Calculated properties

[r2SCAN+DMFT at 600 K with a fixed double counting] As3Ni2Ti4 (Amm2): magnetic-ion contribution to the states at the poorer edge of the DMFT gap (0 if there is no gap or a wide band sets it) = 0.00 %, electronic heat capacity coefficient by DMFT = 14.67 mJ/(mol K²)
[PBEsol+DMFT at 600 K with a fixed double counting] AlCTaTi (P63mc): magnetic-ion contribution to the states at the poorer edge of the DMFT gap (0 if there is no gap or a wide band sets it) = 0.00 %, electronic heat capacity coefficient by DMFT = 2.96 mJ/(mol K²)
[PBEsol+DMFT at 600 K with a fixed double counting] CaCo4P4Sr (P4/mmm), double counting: fixed, bands: pbesol, kelvin: 600: magnetic-ion contribution to the states at the poorer edge of the DMFT gap (0 if there is no gap or a wide band sets it) = 0.00 %, electronic heat capacity coefficient by DMFT = 48 mJ/(mol K²)
[r2SCAN+DMFT at 600 K with a fixed double counting] NbVP (Pnma): magnetic-ion contribution to the states at the poorer edge of the DMFT gap (0 if there is no gap or a wide band sets it) = 0.00 %, electronic heat capacity coefficient by DMFT = 5.22 mJ/(mol K²)